Computed values

RuGa2BiO8 in No. 65 / r²SCAN / mean spins with what they induce (Ru) 0.92 μB